Simulation summary

Cs2CdP2O7 (Pnma) by DFT (r2SCAN) -> per-atom electron population of the occupied O(2p) states 5.1, barycentre of the filled part of the O 2p band referenced to the valence band edge Ev -2.60 eV
Pt2AgB2 (I4/mmm) by DFT (r2SCAN) -> per-atom electron population of the occupied Pt(5d) states 8.8, mean energy of the filled platinum 5d states measured from the Fermi level -4.71 eV, per-atom electron population of the occupied Ag(4d) states 9.8, mean energy of the filled silver 4d states measured from the Fermi level -4.76 eV, per-atom electron population of the occupied B(2p) states 2.3, mean energy of the filled boron 2p states measured from the Fermi level -5.78 eV
Ti4SnBiN2 (P-6m2) by DFT (r2SCAN) -> per-atom electron population of the occupied Bi(6s) states 1.7, mean energy of the filled bismuth 6s states measured from the Fermi level -11.90 eV, per-atom electron population of the occupied Bi(6p) states 3.3, mean energy of the filled bismuth 6p states measured from the Fermi level -3.83 eV, per-atom electron population of the occupied N(2p) states 4.1, mean energy of the filled nitrogen 2p states measured from the Fermi level -5.50 eV
Ba4Bi3CuO12 (I4/mmm) by r2SCAN+U -> per-atom electron population of the occupied Cu(3d) states 9.3, mean energy of the filled copper 3d states measured from the Fermi level -3.33 eV, per-atom electron population of the occupied O(2p) states 5.1, mean energy of the filled oxygen 2p states measured from the Fermi level -2.78 eV
LaCr6S8 (R-3) by DFT (r2SCAN) -> per-atom electron population of the occupied La(5d) states 1.6, per-atom electron population of the occupied La(4f) states 0.2, mean energy of the filled lanthanum 4f states measured from the Fermi level -2.66 eV, per-atom electron population of the occupied Cr(3d) states 4.9, mean energy of the filled chromium 3d states measured from the Fermi level -2.58 eV, per-atom electron population of the occupied S(3p) states 4.7
CsTlAs (C2/m) by r2SCAN+rVV10 -> per-atom electron population of the occupied Cs(5p) states 5.9, barycentre of the filled part of the Cs 5p band referenced to the valence band edge Ev -9.96 eV, per-atom electron population of the occupied Tl(6s) states 1.7, barycentre of the filled part of the Tl 6s band referenced to the valence band edge Ev -5.82 eV, per-atom electron population of the occupied Tl(6p) states 1.5, per-atom electron population of the occupied As(4s) states 1.7
Sc3Co4Ga2 (C2/m) by DFT (r2SCAN) -> per-atom electron population of the occupied Sc(3d) states 1.8, mean energy of the filled scandium 3d states measured from the Fermi level -2.04 eV, per-atom electron population of the occupied Co(3d) states 7.8, mean energy of the filled cobalt 3d states measured from the Fermi level -2.46 eV, per-atom electron population of the occupied Ga(4s) states 1.3, mean energy of the filled gallium 4s states measured from the Fermi level -7.32 eV
V3Mn2Ga2 (R-3m) by DFT (r2SCAN) -> per-atom electron population of the occupied V(3d) states 4.0, mean energy of the filled vanadium 3d states measured from the Fermi level -1.64 eV, per-atom electron population of the occupied Mn(3d) states 5.8, mean energy of the filled manganese 3d states measured from the Fermi level -2.58 eV, per-atom electron population of the occupied Ga(4s) states 1.2, mean energy of the filled gallium 4s states measured from the Fermi level -7.52 eV
AuZnIn (F-43m) by DFT (r2SCAN) -> per-atom electron population of the occupied Au(5d) states 9.6, mean energy of the filled gold 5d states measured from the Fermi level -5.26 eV, per-atom electron population of the occupied Zn(3d) states 10, mean energy of the filled zinc 3d states measured from the Fermi level -7.46 eV, per-atom electron population of the occupied In(5s) states 1.5, mean energy of the filled indium 5s states measured from the Fermi level -5.54 eV
LaMg3Ga2 (C2/m) by DFT (r2SCAN) -> per-atom electron population of the occupied Ga(4p) states 3.1, mean energy of the filled gallium 4p states measured from the Fermi level -1.97 eV
Li4Y3PuSe8 (R-3m) by DFT (r2SCAN) -> per-atom electron population of the occupied Y(4d) states 1.8, per-atom electron population of the occupied Pu(6d) states 2.1, per-atom electron population of the occupied Pu(5f) states 5.3, barycentre of the filled part of the Pu 5f band referenced to the valence band edge Ev -0.57 eV, per-atom electron population of the occupied Se(4p) states 4.8, barycentre of the filled part of the Se 4p band referenced to the valence band edge Ev -2.54 eV
Mn2TeO6 (Pbcm) by r2SCAN+U -> per-atom electron population of the occupied Mn(3d) states 4.9, barycentre of the filled part of the Mn 3d band referenced to the valence band edge Ev -4.13 eV, per-atom electron population of the occupied Te(5s) states 0.7, barycentre of the filled part of the Te 5s band referenced to the valence band edge Ev -11.08 eV, per-atom electron population of the occupied Te(5p) states 1.2, barycentre of the filled part of the Te 5p band referenced to the valence band edge Ev -6.96 eV